## tetragonal Sc5 Te4 (space group I4/m), NM calculation
DFT (r2SCAN) results
calculated density: 4.96 g/cc
energy of cohesion: 4.39 eV/atom
total DOS at the Fermi energy: 1.157 per eV per atom

## cubic Co4 Lu1 Zr1 (space group F-43m)
DFT (r2SCAN) results
calculated density: 9.79 g/cc
energy of cohesion: 5.02 eV/atom
total DOS at the Fermi energy: 0.782 per eV per atom